Simulation summary

DFT (r2SCAN) run on MgZn2Hg2Te5 (Imm2) finished: frequency of the lowest Γ-point optical mode (negative values denote imaginary frequencies) = 21.80 cm-1
DFT-PBEsol run on Ti4RhCu (P4/mmm) finished: frequency of the lowest Γ-point optical mode (negative values denote imaginary frequencies) = 105.2 cm-1, e-ph resistivity at 300 K (I ∥ ab) = 18.82 μΩ cm, phonon-induced electrical resistivity in the c direction at 300 K = 40.06 μΩ cm, electron-phonon coupling strength λ = 0.237, electron MFP at 300 K = 8.135 nm
DFT-PBEsol run on YZnSi (I41md) finished: frequency of the lowest Γ-point optical mode (negative values denote imaginary frequencies) = 99.49 cm-1, e-ph resistivity at 300 K (I ∥ ab) = 26.64 μΩ cm, phonon-induced electrical resistivity in the c direction at 300 K = 23.60 μΩ cm, electron-phonon coupling strength λ = 0.378, electron MFP at 300 K = 6.590 nm
rVV10 run on PtSe2 (R-3m), external pressure of 0.5 GPa finished: frequency of the lowest Γ-point optical mode (negative values denote imaginary frequencies) = 158.0 cm-1
hybrid DFT (HSE06) run on hcp Fe, (11-20)-plane biaxial strain: -0.75% finished: frequency of the lowest Γ-point optical mode (negative values denote imaginary frequencies) = 258.2 cm-1
hybrid DFT (HSE06) run on MgCd2ZnSSe3 (Pm) finished: frequency of the lowest Γ-point optical mode (negative values denote imaginary frequencies) = 37.04 cm-1
PET-OMat-S (machine-learned potential) run on TaVMoCu (F-43m) finished: frequency of the lowest Γ-point optical mode (negative values denote imaginary frequencies) = 141.0 cm-1
AM05 run on CdPd2Cu (Fm-3m) finished: frequency of the lowest Γ-point optical mode (negative values denote imaginary frequencies) = 144.6 cm-1
DFT-PBEsol run on BaLa2TiO6 (R3) finished: frequency of the lowest Γ-point optical mode (negative values denote imaginary frequencies) = 79.73 cm-1, average high-frequency dielectric constant = 4.913, zero-frequency electronic refractive index (directional average) = 2.216, extraordinary minus ordinary refractive index = -0.098
PET-MAD-S 1.6 (machine-learned potential) run on Zr2W3N5 (P-6m2) finished: frequency of the lowest Γ-point optical mode (negative values denote imaginary frequencies) = 70.93 cm-1
PET-OMAD-S (machine-learned potential) run on LaAuOS (P4/nmm) finished: frequency of the lowest Γ-point optical mode (negative values denote imaginary frequencies) = -103.5 cm-1
PET-OMat-S+D3(BJ) (machine-learned potential) run on Ba3PtO4 (I4/mmm), (001)-plane biaxial strain: -1% finished: frequency of the lowest Γ-point optical mode (negative values denote imaginary frequencies) = 29.83 cm-1
PET-MAD-S 1.6+D3(BJ) (machine-learned potential) run on Ba2V2O7 (C2/m) finished: frequency of the lowest Γ-point optical mode (negative values denote imaginary frequencies) = 14.44 cm-1
EAM (force field) run on NiAg2Cu3 (P2/m) finished: frequency of the lowest Γ-point optical mode (negative values denote imaginary frequencies) = 43.40 cm-1
PET-OMat-S (machine-learned potential) run on V2N (Pnnm) finished: frequency of the lowest Γ-point optical mode (negative values denote imaginary frequencies) = 187.8 cm-1
rVV10 run on Bi4Se3 (R-3m), at the lattice parameters of Sb4Se3 finished: frequency of the lowest Γ-point optical mode (negative values denote imaginary frequencies) = 20.56 cm-1